Simulation summary

## monoclinic SnGa2Ag2 [C2/m, monoclinic]
r²SCAN results
color coordinate L*: 89
redness (a*): 0.00
b* value: -1
CIELAB chroma: 1

## B2 thallium chloride
HSE06, corrected for spin-orbit coupling results
calculated band gap: 2.54 eV
measured: band gap = 3.2 eV (cubic)